When ThRhPt in I4/mmm is calculated with r2SCAN, the cell volume (Z = 4) is 245.8 Å³. We ran r2SCAN on La₁₈Mn₈GeSb₃₆ in C2 and found that its unit-cell volume is 3751 Å³ and its number of formula units Z is 2. We ran r2SCAN on Co₅Au in Cmmm and found that its volume of the conventional unit cell is 143.9 Å³, its number of formula units Z is 2 and its volume per atom is 11.99 Å³. We ran r2SCAN+rVV10 on K₅AuO₂ in Cmcm and found that its unit cell volume (Z = 4) is 888.6 Å³. We ran CHGNet 0.3.0 (machine-learned potential) on HfSiO₄ in P-3m1 and found that its unit cell volume (12 atoms) is 270.9 Å³. We ran r2SCAN on Ra₂Sn in Fm-3m and found that its unit cell volume is 648.5 Å³, its number of atoms in the cell is 12 and its volume per atom is 54.04 Å³. We ran PBE+D3(BJ) on BaO in P4/nmm and found that its unit-cell volume is 81.55 Å³ and its number of formula units Z is 2. We ran r2SCAN on Ag2InBS4 in I-4 and found that its unit cell volume is 323.6 Å³ and its number of atoms in the cell is 16. When C4H7N3S2 in P21/c is calculated with SevenNet-0+D3(BJ) (machine-learned potential) (remark: doubtful: it relaxed to a cell whose proportions differ from the given one's by over 8%), the cell volume V is 645.4 Å³ and the number of formula units Z is 4. We ran PBEsol on VWIr2 in Cmmm and found that its conventional cell volume (8 atoms) is 113.2 Å³. When In2GeO2 in P2/m is calculated with r2SCAN, the conventional cell volume is 778.4 Å³ and the number of atoms in the cell is 40. When corundum (Al₂O₃) is calculated with MACE-MPA-0 (machine-learned potential), the volume of the conventional unit cell (hexagonal axes, Z = 6) is 262.1 Å³. We ran MACE-MPA-0 (machine-learned potential) on ScCuS₂ in P3m1 and found that its volume of the unit cell (Z = 1) is 73.51 Å³. We ran HSE03 on Ti2CuAl in P4/mmm and found that its volume of the conventional unit cell is 60.57 Å³, its number of formula units Z is 1 and its volume per atom is 15.14 Å³. When SrCu2SiSe4 in I-42m is calculated with r2SCAN, the conventional cell volume (16 atoms) is 367.0 Å³. When Li₅ScCl₈ in Cmmm is calculated with r2SCAN, the volume of the conventional unit cell (Z = 2) is 552.2 Å³.